Simulation summary

Q: What does r2SCAN give for rhombohedral ReCl3 (space group R-3m)?
A: The cell volume V (hexagonal axes, Z = 18) is 1993 Å³.

Q: What does r²SCAN+U give for triclinic Fe2B2O5 (space group P-1)?
A: The volume of the unit cell is 182.3 Å³, the number of atoms in the cell is 18 and the volume per atom is 10.13 Å³.

Task: estimate the r2SCAN result for monoclinic Ca2Mg(BO3)2 (space group C2/m).
Answer: volume of the conventional unit cell 227.3 Å³ and number of atoms in the cell 22

Q: What does r2SCAN give for rhombohedral Ca3Ge2S2 (space group R-3m)?
A: The cell volume (hexagonal axes) is 483.4 Å³ and the number of formula units Z is 3.

Task: estimate the r2SCAN result for cubic Pr3Sn (space group Pm-3m).
Answer: cell volume 124.4 Å³, number of atoms in the cell 4 and volume per atom 31.09 Å³

Q: What does r2SCAN give for cubic TcN2 (space group Pa-3)?
A: The cell volume is 118.6 Å³, the number of formula units Z is 4 and the volume per atom is 9.880 Å³.

Task: estimate the r2SCAN result for rhombohedral LiYO2 (space group R-3m).
Answer: cell volume (hexagonal axes, Z = 3) 146.4 Å³

Q: What does r2SCAN give for rhombohedral Li2Pd2Sn (space group R-3m)?
A: The unit-cell volume (hexagonal axes) is 233.8 Å³ and the number of atoms in the cell is 15.

Task: estimate the r2SCAN result for Mg2Bi3As (space group C2).
Answer: cell volume V (12 atoms) 372.2 Å³

Task: estimate the PET-OMAD-S (machine-learned potential) result for calcite-type AlBO3.
Answer: volume of the conventional unit cell (hexagonal axes, Z = 6) 238.2 Å³

Q: What does PBE give for BaCa5 (space group C2/m)?
A: The unit-cell volume (Z = 2) is 543.4 Å³.

Task: estimate the PBE result for trigonal Mn2VCl6 (space group P-31m).
Answer: unit cell volume (Z = 1) 234.5 Å³

Q: What does r2SCAN give for hexagonal Mg3PtAu2Al3 (space group P-62m)?
A: The unit cell volume (Z = 1) is 157.7 Å³.

Q: What does r2SCAN give for Sc11Ge10 (space group I4/mmm)?
A: The unit-cell volume is 1617 Å³, the number of atoms in the cell is 84 and the volume per atom is 19.25 Å³.

Q: What does PET-OMat-S (machine-learned potential) give for orthorhombic Nb2WTaMo (space group Amm2)?
A: The unit cell volume is 345.0 Å³, the number of formula units Z is 4 and the volume per atom is 17.25 Å³.

Q: What does PBE+D3 give for cerussite (PbCO3) (space group Pnma) (remark: D3 may have made this false)?
A: The unit-cell volume (20 atoms) is 284.2 Å³.

Q: What does r2SCAN give for Cu2Al2SSe3 (space group C2)?
A: The conventional cell volume is 331.8 Å³ and the number of formula units Z is 2.

Task: estimate the r2SCAN result for monoclinic Ac2N2Te (space group C2/c).
Answer: volume of the conventional unit cell (Z = 4) 483.4 Å³

Q: What does r2SCAN give for orthorhombic MoBC (space group Cmcm)?
A: The volume of the conventional unit cell (12 atoms) is 106.8 Å³ and the volume per atom is 8.900 Å³.

Task: estimate the PBEsol result for ZnCdSn2P3Sb (space group P1).
Answer: volume of the unit cell 204.8 Å³ and number of formula units Z 1

Task: estimate the r2SCAN result for CoNi4Si10 (space group Immm).
Answer: unit cell volume (Z = 2) 383.3 Å³

Q: What does PBEsol give for argyrodite Li6PO5Br?
A: The volume of the conventional unit cell is 565.5 Å³, the number of atoms in the cell is 52 and the volume per atom is 10.87 Å³.

Task: estimate the EAM (force field) result for Pt4Cu (space group I4/mmm).
Answer: cell volume 141.7 Å³ and number of atoms in the cell 10

Task: estimate the HSE06 result for MgRh2PdB (space group P4/mmm).
Answer: unit cell volume 68.19 Å³ and number of atoms in the cell 5

Task: estimate the r²SCAN+rVV10 result for tetragonal TiV5Mo2 (space group I4/mmm).
Answer: cell volume 225.6 Å³, number of formula units Z 2 and volume per atom 14.10 Å³

Q: What does GFN1-xTB (tight binding) give for cubic Cu4Br3Cl (space group P-43m)?
A: The unit cell volume is 188.1 Å³ and the number of atoms in the cell is 8.

Task: estimate the PBEsol result for hexagonal MoPt (space group P-6m2).
Answer: cell volume 29.98 Å³ and number of atoms in the cell 2

Task: estimate the r2SCAN result for Sr2Pd3PtSn4 (space group P-4m2).
Answer: unit cell volume (10 atoms) 232.3 Å³

Q: What does MS-PBEl give for tetragonal SrMg2Cd2 (space group I4/mmm)?
A: The unit cell volume (10 atoms) is 279.8 Å³.

Q: What does HSE06+D3 give for orthorhombic SbF3 (space group Imm2)?
A: The unit cell volume is 130.9 Å³ and the number of atoms in the cell is 8.

Task: estimate the PBE+U result for cubic PrMn4Cu3O12 (space group Im-3).
Answer: unit-cell volume (Z = 2) 416.4 Å³ and volume per atom 10.41 Å³

Task: estimate the MACE-MPA-0 (machine-learned potential) result for rhombohedral BaRh2Sn (space group R-3m).
Answer: unit cell volume (hexagonal axes) 312.6 Å³ and number of atoms in the cell 12